DFT results

[r²SCAN] Fe3Pt5 (Cmmm): shortest Fe–Pt bond length = 2.64 Å
[r²SCAN] Ni4Rh3B4 (Immm): shortest Ni–B bond length = 2.00 Å, shortest Rh–B bond length = 2.19 Å
[r²SCAN] Hf2ZrNi2Pd2Sb4 (Pm): shortest Ni–Sb bond length = 2.54 Å, shortest Pd–Sb bond length = 2.62 Å, shortest Hf–Ni bond length = 2.72 Å, shortest Zr–Ni bond length = 2.74 Å, shortest Hf–Sb bond length = 2.79 Å
[r²SCAN] NiPdAs4 (P21/c): shortest Ni–As bond length = 2.38 Å, shortest Pd–As bond length = 2.49 Å
[r²SCAN] Mg8RuPt2 (Immm): shortest Mg–Pt bond length = 2.73 Å, shortest Mg–Ru bond length = 2.78 Å, nearest-neighbour spacing d(Mg–Mg) = 2.80 Å
[r²SCAN] ScNi2Cu (P4/mmm): shortest Ni–Cu bond length = 2.59 Å, shortest Sc–Ni bond length = 2.59 Å
[r²SCAN] La3Ir7Zn2 (R-3m): shortest Ir–Zn bond length = 2.58 Å, nearest-neighbour spacing d(Ir–Ir) = 2.68 Å, shortest La–Ir bond length = 3.11 Å, shortest La–Zn bond length = 3.16 Å
[r²SCAN] Sc2PdIn (P4/mmm): shortest Sc–In bond length = 2.97 Å, shortest Sc–Pd bond length = 2.97 Å
[r²SCAN] SrPdZn2Sn (Imm2): nearest-neighbour spacing d(Zn–Zn) = 2.54 Å, shortest Pd–Zn bond length = 2.56 Å, shortest Pd–Sn bond length = 2.66 Å, shortest Sr–Zn bond length = 3.37 Å
[r²SCAN] SrIr2Ga5 (Immm): shortest Ir–Ga bond length = 2.38 Å, shortest Sr–Ga bond length = 3.37 Å
[r²SCAN] Ti2MoSi (P4/mmm): shortest Ti–Mo bond length = 2.70 Å, shortest Ti–Si bond length = 2.70 Å
[r²SCAN] Mg3RhGa4 (C2/m): shortest Rh–Ga bond length = 2.51 Å, shortest Mg–Rh bond length = 2.68 Å, shortest Mg–Ga bond length = 2.74 Å
[r2SCAN+rVV10] C17H38N4O3 (P1): shortest H–O bond length = 0.98 Å, shortest H–N bond length = 1.02 Å, shortest C–H bond length = 1.09 Å, shortest C–N bond length = 1.45 Å
[r2SCAN+U] Ba2MnCmO6 (Fm-3m): shortest Mn–O bond length = 1.94 Å, minimum Cm–O interatomic distance = 2.20 Å, shortest Ba–O bond length = 2.93 Å
[r²SCAN] Zn(AsF6)F (Imma): shortest As–F bond length = 1.70 Å, shortest Zn–F bond length = 1.88 Å
[r²SCAN] ZrTa14W (Cmmm): nearest-neighbour spacing d(Ta–Ta) = 2.83 Å, shortest Ta–W bond length = 2.83 Å, shortest Zr–Ta bond length = 2.87 Å